With r2SCAN, we obtain for a (11-20) slab of Zn3S2Se (P3m1, No. 156) (3.9 Å slab) a surface energy γ of 0.4 J/m².